## Sc2ZrAlC (P4/mmm)
r2SCAN meta-GGA results
remark: metallic, and in good metals electrons carry most of the heat
κ$_{el}$ at 300 K from the Wiedemann–Franz relation: 30 W/(m K)
bulk-to-shear modulus ratio: 1.23
longitudinal speed of sound: 7.84 km/s
v$_t$: 4.89 km/s
Debye-averaged speed of sound: 5.39 km/s
Debye temperature: 610 K
κ$_L$,min: 1.4 W/(m K)